r2SCAN run on Zr3TiV6Ir2 (R3m) finished: unit cell volume (hexagonal axes) = 579.8 Å³, number of formula units Z = 3
GFN1-xTB (tight binding) run on AlB₄N₅ (I4̄, no. 82) finished: cell volume (20 atoms) = 137.8 Å³
PET-OMat-S (machine-learned potential) run on h-scandium(III) nitride (P6₃/mmc, no. 194) finished: unit cell volume (4 atoms) = 54.47 Å³
r2SCAN run on AgCrSe₂ (silver chromium diselenide) (R3̄m, no. 166) finished: volume of the unit cell (hexagonal axes) = 238.7 Å³, number of formula units Z = 3, volume per atom = 19.89 Å³
HISS run on CoPdSi2 (Pmc21) finished: volume of the conventional unit cell = 101.6 Å³, number of atoms in the cell = 8
r2SCAN+rVV10 run on Ti2Si3 (P63/mmc) finished: unit cell volume (Z = 2) = 164.5 Å³, volume per atom = 16.45 Å³
PET-OMAD-S (machine-learned potential) run on TiWN₂ (P6̄m2, no. 187) finished: cell volume V (Z = 1) = 38.43 Å³
PBE run on layered alpha-lithium aluminium oxide finished: volume of the unit cell (hexagonal axes, 12 atoms) = 99.72 Å³, volume per atom = 8.310 Å³
r2SCAN run on Th₂CoAu₃ (P6̄m2, no. 187) finished: unit-cell volume (6 atoms) = 133.1 Å³, volume per atom = 22.18 Å³
PBEsol run on CsY₂TlTe₄ (P6̄m2, no. 187) finished: unit cell volume = 281.4 Å³, number of formula units Z = 1
r2SCAN+rVV10 run on Ni₂Sb₃Te (Pm, no. 6) finished: unit-cell volume = 128.0 Å³, number of atoms in the cell = 6
r2SCAN+rVV10 run on Li₂PdPt (I4/mmm, no. 139) finished: unit cell volume (Z = 2) = 106.9 Å³
r2SCAN run on CsBa₂Pd₂Si₁₅ (Imma, no. 74) finished: unit cell volume (80 atoms) = 1711 Å³
PET-OMAD-S (machine-learned potential) run on rock-salt indium monophosphide (Fm3̄m, no. 225) finished: cell volume (8 atoms) = 162.9 Å³, volume per atom = 20.36 Å³
PBEsol run on Ba₃Ag₂Cd₂As₄ (P3̄m1, no. 164) finished: volume of the unit cell (Z = 1) = 293.6 Å³
WC run on FeSi-type cobalt monogermanide finished: unit cell volume (8 atoms) = 96.71 Å³